First-principles data

| crystal | space group | functional | result | experiment |
|---|---|---|---|---|
| MoRh5 | P-62m | r2SCAN | ΔEf -0.17 eV per atom | - |
| rhombohedral SbI3 | R-3 | OFR2 | ΔEf -0.34 eV per atom | formation enthalpy -100 kJ/mol (BiI3 type) |
| Mo5SiP2 | No. 71 | r2SCAN | mean imaginary part of the interband dielectric function from 800 to 2500 nm 45 | - |
| YCrGeO5 | No. 55 | r2SCAN+U | average volume per atom 11.0 Å^3/atom | - |
| YCoNiGa2 | No. 119 | r2SCAN | ΔEf -0.49 eV per atom | - |
| NdCuW2O8 | No. 2 | r2SCAN | relative change in cell parameter a (%) for a relative volume change of 1% 0.29; axial strain εb (%) at a volume strain of 1% -0.02; axial strain εc (%) at a volume strain of 1% 0.59 | - |
| Na2CuFeF7 | No. 9 | r2SCAN+U | hole mass along the b-axis 3.1 m₀ | - |
| ordered K0.5Li0.5FeBr4 | No. 147 | r2SCAN+U+rVV10 | critical temperature for antiferromagnetic order 3.7 K; mean-field estimate of the ordering temperature 13 K; Weiss temperature θW -37 K | - |